DFT results

Crystal & Space group & Functional & Remark & Total spin moment [μB/formula unit] \\
\hline
Fe$_{2}$OS$_{2}$Sr & #59 & r2SCAN & - & 0.00 \\
LaSb2FeO6 & R3 & revPBE & another spin order may be lower & 5.0 \\
AlSiTi & #63 & r2SCAN & - & 0.00 \\
CoFe$_{2}$Mn & #139 & HISS & doubtful: it relaxed to a cell whose proportions differ from the given one's by over 8% & 12.04 \\
In$_{2}$S$_{5}$Te & #82 & r2SCAN+rVV10 & - & 0.00 \\
F$_{5}$Ni$_{3}$O & #38 & r2SCAN+U & - & 0.00 \\
α-ThSi2-type Ge$_{2}$La & - & r2SCAN & - & 0.00 \\
GdRhS2 & P4/mmm & PBE & - & 0.00 \\
In$_{4}$MgSc$_{3}$ & #139 & r2SCAN & the magnetic order is undecided & 0.98 \\
AsPSiSr & #24 & r2SCAN+rVV10 & - & 0.00 \\
BiFeO$_{2}$S & #99 & PBE & not the ground state & 4.91 \\
GeIn$_{2}$Ti & #139 & r2SCAN & the magnetic order is undecided & 0.26 \\
NiP$_{2}$Se$_{6}$Sn & #5 & rev-vdW-DF2 & another spin order may be lower & 1.69 \\
NbCo3 & Fmmm & HSE06 & another spin order may be lower & 4.04 \\
AuGeTm & #186 & SCAN+rVV10 & other calculations of this phase find no net moment & 1.73 \\
In$_{4}$KNi & #125 & r2SCAN & - & 0.00 \\
AlAs$_{2}$K$_{2}$Na & #72 & r2SCAN+rVV10 & - & 0.00 \\
Sc6Ti20WC26 & Fm-3m & r2SCAN & the magnetic order is undecided & 1.01 \\
SbAsO5 & C2 & r2SCAN+rVV10 & - & 0.00 \\
LiV6O13 & C2/m & r2SCAN+U & - & 5.0 \\
O$_{5}$Pb$_{3}$Zr & #51 & r2SCAN+rVV10 & - & 0.00 \\
Al$_{8}$Ni$_{6}$Pt$_{4}$TiZn & #123 & r2SCAN & - & 0.00 \\
PbBiO2(IO3) & Aem2 & r2SCAN+rVV10 & - & 0.00 \\
GaHf$_{4}$V$_{3}$ & #47 & rVV10 & doubtful; another spin order may be lower & 1.80 \\